Computed values

inverse spinel NiAl2O4 [No. 74]
functional: r2SCAN+U
mean Ni spin moment together with the spin it induces in its surroundings: 2 μ_B

CrVS3 [No. 11]
functional: DFT (r2SCAN)
mean Cr spin moment together with the spin it induces in its surroundings: 3 μ_B
mean V spin moment together with the spin it induces in its surroundings: 2 μ_B

KAg2MnBr6 [No. 1]
functional: r2SCAN+U+rVV10
mean Mn spin moment together with the spin it induces in its surroundings: 4 μ_B

Ag2FeF5 [No. 71]
functional: r2SCAN+U
mean Fe spin moment together with the spin it induces in its surroundings: 5 μ_B

CaLa2NbO6 [R-3]
functional: DFT (r2SCAN)
mean Nb spin moment together with the spin it induces in its surroundings: 1 μ_B

Cs3Eu4Cl12 [No. 204]
functional: r2SCAN+U
mean Eu spin moment together with the spin it induces in its surroundings: 6.72 μ_B

Ba2VCl6 [No. 14]
functional: r2SCAN+U+rVV10
mean V spin moment together with the spin it induces in its surroundings: 3 μ_B

MnPS3 [No. 162]
functional: DFT (r2SCAN)
mean Mn spin moment together with the spin it induces in its surroundings: 4.93 μ_B